First-principles data

r2SCAN meta-GGA run on La6Ag3N (P21/c) finished: nearest neighbours (La–N) = 2.58 Å, nearest neighbours (La–Ag) = 3.06 Å
r2SCAN+U run on Fe6OF11 (Cm, no. 8) finished: nearest neighbours (Fe–O) = 1.82 Å, nearest neighbours (Fe–F) = 1.98 Å
r2SCAN meta-GGA run on In2AuBa6 (P21/c, no. 14) finished: nearest neighbours (Ba–Au) = 3.23 Å, nearest neighbours (Ba–In) = 3.56 Å
r2SCAN+rVV10 run on Na4MgBr6 (Cc) finished: nearest neighbours (Mg–Br) = 2.46 Å, nearest neighbours (Na–Br) = 2.75 Å